Simulation summary

crystal, symmetry, case, observed, functional, computed smallest direct gap [eV]
Li2HCl, R-3m, +1% biaxial strain in the (0001) plane, -, GGA-PBEsol, 3.848
triclinic HgSc2SeTe3, P1, -, -, B1WC, 2.152
SNF, P-421c, at 4 GPa, -, HSE06+D3(BJ), 5.170
cubic hafnium oxide, Pa-3, with the lattice vectors of PtO2, unstrained HfO2 (phase not stated): smallest direct gap = 5.9 eV, MS2, 4.977